DFT results

InPaI6 in C2/m by r2SCAN+rVV10 => monolayer electron affinity 4.88 eV, monolayer thickness between outermost atomic centers 4.14 Å, bulk interlayer spacing 6.19 Å, shortest interlayer contact 4.14 Å
CdS2O3·2H2O in P21/c by r2SCAN+rVV10 => monolayer electron affinity 1.98 eV, monolayer thickness between outermost atomic centers 7.24 Å, bulk interlayer spacing 6.87 Å, shortest interlayer contact 1.79 Å